First-principles data

compound & symmetry & measured & method & H$_{V}$ (empirical estimate) [GPa] & longitudinal wave speed c$_{L}$ in a polycrystal [km/s] & polycrystalline transverse sound velocity [km/s] & Debye temperature Θ$_{D}$ from the average sound velocity [K] \\
\hline
Al$_{4}$AsP$_{3}$ & P-43m & - & DFT-PBEsol & 6.662 & 7.224 & 4.028 & 483.6 \\
cubic AlP & - & Knoop hardness 500 kgf/mm² (zincblende, 300 K), Debye temperature 687 K (300 K) & PET-OMAD-S (machine-learned potential) & 6.477 & 7.716 & 4.271 & 517.9 \\
Al$_{4}$AsSb$_{3}$ & P-43m & - & DFT (LDA) & 4.923 & 4.950 & 2.773 & 306.9 \\